monoclinic Na$_2$TiCrSe$_4$ in #10
functional: PBEsol+DMFT
calculated E$_g$: 0.00 eV